Calculated properties

La₂HgS₄ (space group C2/m) by strained cells' levels (r2SCAN, without spin-orbit coupling) -> hole deformation potential 1.1 eV
RhSnS (space group P2₁/c) by strained cells' levels (r2SCAN, without spin-orbit coupling) -> hole deformation potential 1.4 eV
La3Au3Bi4 (space group I-43d), temperature: 900, bands: hse06, carriers: holes, doping: 19 by strained cells' levels (r2SCAN, without spin-orbit coupling) -> hole deformation potential 1.0 eV
AgZn₂AlTe₄ (space group I-42m) by strained cells' levels (r2SCAN, without spin-orbit coupling) -> hole deformation potential 2.0 eV
rutile TiO2 (space group P42/mnm), temperature: 900, bands: hse06, carriers: holes, doping: 19 by strained cells' levels (r2SCAN, without spin-orbit coupling) -> hole deformation potential 1.3 eV